DFT results

Within r2SCAN+U and HSE06, CuNiF₄ in #65 (remark: has imaginary modes) is found to have an electronic part of the relative permittivity (εel) of 2.51, an optical index n of 1.58, a birefringence Δn of 0.026, a reflectivity below the band gap of 0.051, an electronic polarizability of 5.32 Å³ per formula unit and a highest longitudinal-optic (LO) polar mode frequency of 589 cm^-1.

Within RPA+ on HSE06's orbitals, Mg migration by the interstitial mechanism in La2O3 (hexagonal, charge +2) (remark: The lowest form's or the saddle's largest moves, in the smaller cell and then in HSE06, add up to over 0.8 Å, so HSE06's value is less sure; this method missed its lab check) is found to have an Em in the (0 0 1) plane of 0.75 eV.

Within r2SCAN+rVV10, As2TeSe2 in R3m is found to have an energy above the hull (EAH) of 21 meV per atom, an E_coh per atom of 2.88 eV per atom, a mass density of 5.84 g/cm³ and a ΔEf with SOC of -0.070 eV per atom.

SiH₃I in #14 was studied in r2SCAN+rVV10, where its shear modulus equals 3.9 GPa, its E-modulus equals 10.1 GPa, its transverse contraction ratio equals 0.29, its mass density equals 2.77 g/cm³, its incompressibility K equals 7.8 GPa and its AU equals 0.76.

URe2 in P63/mmc (+3% uniaxial strain along [0001], other dimensions held) was studied in r2SCAN, where its calculated bandgap energy equals 0.00 eV.

K₂NaLiZn₂O₄ in #8 was studied in r2SCAN, where its min. optical phonon freq. at Γ (imag. as negative) equals 79.19 cm^-1, its mean high-frequency relative permittivity equals 3.179 and its orientationally averaged refractive index in the long-wavelength limit equals 1.783.

NbNi2Te3 in P21/m was studied in r2SCAN+rVV10, where its imaginary part of the interband dielectric function at 0.5 eV equals 23, its imaginary part of the interband dielectric function at 0.75 eV equals 13, its imaginary part of the interband dielectric function at 1 eV equals 11, its imaginary part of the interband dielectric function at 1.25 eV equals 12, its imaginary part of the interband dielectric function at 1.5 eV equals 14 and its imaginary part of the interband dielectric function at 2 eV equals 15.

Within r2SCAN + SOC, AuAsTeO6 in P-31c (remark: The undoped crystal's own electrons and holes change the coefficient by 10 μV/K or more up to 10²¹ per cm³ at 300 K, up to 10²¹ at 600 K and up to 10²¹ at 900 K, and the second set's often at heavier doping and lower temperature too. Those values, of which some even have their sign reversed, hang on the overlap, and on giving electrons and holes the same relaxation time. r2SCAN can close a real gap) is found to have an intrinsic Seebeck coefficient at room temperature with DOS scattering of -119 uV/K, an intrinsic Seebeck coefficient at 600 K with DOS scattering of -69 uV/K and an intrinsic Seebeck coefficient at 900 K with DOS scattering of -54 uV/K.

TiAuSi in Pnma was studied in r2SCAN, where its imaginary part of the interband dielectric function at 0.5 eV equals 58, its imaginary part of the interband dielectric function at 0.75 eV equals 23, its imaginary part of the interband dielectric function at 1 eV equals 25, its imaginary part of the interband dielectric function at 1.25 eV equals 20, its imaginary part of the interband dielectric function at 1.5 eV equals 25 and its imaginary part of the interband dielectric function at 2 eV equals 20.

Within r2SCAN+rVV10 with HSE06 band edges, cubic SiGe(110)/cubic DyNiSb(110) (remark: 4f levels left out) is found to have a valence band discontinuity ΔEv (positive if higher in SiGe) of 0.0905 eV and a conduction band discontinuity ΔEc (positive if higher in SiGe) of 0.667 eV.

Within r2SCAN+U, Ba4Cu6F19 in I23 is found to have a net magnetization of 0.17 μB per atom.

Within r2SCAN+D3(BJ)-ATM, SnPt2S3Se3 in P3m1 is found to have an average electron effective mass of 0.49 m_e.